## Ir with Ga in solid solution (400 K)
DFT (r2SCAN) results
free energy of grain boundary segregation: -0.530 eV
ΔE_seg (deepest site): -0.813 eV
lattice volume expansion per solute atom: -0.051 Å^3